| crystal | symmetry | theory | remark | result |
|---|---|---|---|---|
| monoclinic CeZrTaO₆ | Cm | GGA-PBE | - | highest magnetic moment on any atom 0.93 μ_B; μ_0M_s 0.09 T; energy of the lowest non-ferromagnetic order relative to the ferromagnetic state 0.0 meV per magnetic atom |
| rhombohedral SrCr(BO₃)₂ | R-3 | r2SCAN+rVV10 | the magnetic order is undecided | highest magnetic moment on any atom 1.70 μ_B; μ_0M_s 0.22 T; energy of the lowest non-ferromagnetic order relative to the ferromagnetic state 0.0 meV per magnetic atom |
| monoclinic AlCrF₅ | C2/m | r2SCAN+U+rVV10 | the magnetic order is undecided | highest magnetic moment on any atom 3.09 μ_B; μ_0M_s 0.55 T; energy of the lowest non-ferromagnetic order relative to the ferromagnetic state 0.0 meV per magnetic atom |
| orthorhombic ScFeB₂ | Pnma | r²SCAN | - | highest magnetic moment on any atom 1.30 μ_B; μ_0M_s 0.30 T; magnitude of the spin polarization at the Fermi level 37 %; energy of the lowest non-ferromagnetic order relative to the ferromagnetic state 20 meV per magnetic atom |
| monoclinic CuCrO(PO₄) | C2/c | r²SCAN | - | highest magnetic moment on any atom 2.40 μ_B; μ_0M_s 0.28 T; energy of the lowest non-ferromagnetic order relative to the ferromagnetic state -42 meV per magnetic atom |
| rhombohedral Zn₃Fe₃O₈ | R-3m | r2SCAN+U | - | highest magnetic moment on any atom 3.96 μ_B; μ_0M_s 0.32 T; magnitude of the spin polarization at the Fermi level 81 %; energy of the lowest non-ferromagnetic order relative to the ferromagnetic state -115 meV per magnetic atom |
| monoclinic molybdenum oxydichloride | C2/m | r2SCAN+rVV10 | - | highest magnetic moment on any atom 0.33 μ_B; μ_0M_s 0.00 T; magnitude of the spin polarization at the Fermi level 0.0 %; energy of the lowest non-ferromagnetic order relative to the ferromagnetic state -4 meV per magnetic atom |
| LiCoP2O7 | P21 | r2SCAN+U | - | highest magnetic moment on any atom 3.06 μ_B; μ_0M_s 0.00 T; energy of the lowest non-ferromagnetic order relative to the ferromagnetic state -16 meV per magnetic atom |
| orthorhombic Gd₃Ni | Pnma | r²SCAN | - | highest magnetic moment on any atom 7.25 μ_B; μ_0M_s 2.53 T; magnitude of the spin polarization at the Fermi level 16 %; energy of the lowest non-ferromagnetic order relative to the ferromagnetic state 4 meV per magnetic atom |
| Ca2VTcO6 | P21/c | r2SCAN+U | - | highest magnetic moment on any atom 1.51 μ_B; μ_0M_s 0.00 T; energy of the lowest non-ferromagnetic order relative to the ferromagnetic state -59.1 meV per magnetic atom |
| Ba2Rh3Pt | R-3m | r²SCAN | the magnetic order is undecided | highest magnetic moment on any atom 0.20 μ_B; μ_0M_s 0.05 T; magnitude of the spin polarization at the Fermi level 38 %; energy of the lowest non-ferromagnetic order relative to the ferromagnetic state 1 meV per magnetic atom |
| LaPd2O6 | P-31m | r²SCAN | - | highest magnetic moment on any atom 0.15 μ_B; μ_0M_s 0.10 T; magnitude of the spin polarization at the Fermi level 86 %; energy of the lowest non-ferromagnetic order relative to the ferromagnetic state 12 meV per magnetic atom |
| trigonal Rb₂MgMnH₆ | P-3m1 | r²SCAN | - | highest magnetic moment on any atom 0.82 μ_B; μ_0M_s 0.00 T; energy of the lowest non-ferromagnetic order relative to the ferromagnetic state -6 meV per magnetic atom |
| rhombohedral Li₂MnWO₆ | R-3 | r²SCAN | - | highest magnetic moment on any atom 2.43 μ_B; μ_0M_s 0.00 T; energy of the lowest non-ferromagnetic order relative to the ferromagnetic state -11.8 meV per magnetic atom |
| monoclinic vanadium dioxide | C2/m | GGA-PBE | - | highest magnetic moment on any atom 0.96 μ_B; μ_0M_s 0.00 T; energy of the lowest non-ferromagnetic order relative to the ferromagnetic state -13 meV per magnetic atom |
| trigonal Li₂TiSe₂ | P-3m1 | r²SCAN | - | highest magnetic moment on any atom 1.51 μ_B; μ_0M_s 0.00 T |